compound	symmetry	theory	remark	result
antiperovskite Sr3PbO	Pm-3m	DFT-PBEsol	-	cell volume 134.0 Å³; number of formula units Z 1
cadmium zinc telluride (Cd4ZnTe5)	I-4m2, tetragonal	DFT-PBEsol	-	volume of the conventional unit cell 657.2 Å³; number of formula units Z 2; volume per atom 32.86 Å³
cadmium mercury sulfide (CdHgS2)	I-42d, tetragonal	DFT-r2SCAN	-	cell volume V (16 atoms) 411.3 Å³; volume per atom 25.70 Å³
lanthanum zirconium nickel germanide (LaZrNi2Ge2)	P-3m1, trigonal	DFT (LDA)	-	unit cell volume (Z = 1) 105.2 Å³
Fe7MoO12	C2/m	r²SCAN+U	-	unit cell volume 884.0 Å³; number of formula units Z 4
SrP	Immm	optB88-vdW	-	unit cell volume (8 atoms) 242.5 Å³
barium nickel oxide (Ba3NiO4)	R-3c, rhombohedral	PET-OMat-S (machine-learned potential)	-	unit cell volume (hexagonal axes, 48 atoms) 922.3 Å³
titanium vanadium phosphide (Ti2V3P5)	P63/mmc, hexagonal	r²SCAN+rVV10	-	conventional cell volume 295.2 Å³; number of formula units Z 2; volume per atom 14.76 Å³
thallium indium scandium oxide (TlInSc2O4)	Cm, monoclinic	SevenNet-l3i5+D3(BJ) (machine-learned potential)	-	unit-cell volume (Z = 2) 282.5 Å³
intermetallic AuTl	Pnma, orthorhombic	HISS	doubtful: it relaxed to a cell whose proportions differ from the given one's by over 8%	unit cell volume (8 atoms) 191.4 Å³; volume per atom 23.92 Å³
cesium bismuth bromide perovskite	-	DFT-HSE06	-	unit cell volume 577.1 Å³; number of formula units Z 1
InBi8Ag7Cs16Br48	I4/m, tetragonal	HSEsol	-	cell volume (Z = 2) 5667 Å³
SiC	R3m	rev-vdW-DF2	-	cell volume (hexagonal axes) 272.5 Å³; number of atoms in the cell 24
yttrium indium oxide (Y3InO6)	Ia-3, cubic	r²SCAN0	-	unit cell volume (80 atoms) 1143 Å³
Zn4PbS2Se3	R3m, rhombohedral	DFT-PBEsol	-	unit cell volume (hexagonal axes) 708.1 Å³; number of formula units Z 3; volume per atom 23.61 Å³
Cs2CoO3	Cc	r²SCAN+U	-	volume of the unit cell (24 atoms) 587.0 Å³; volume per atom 24.46 Å³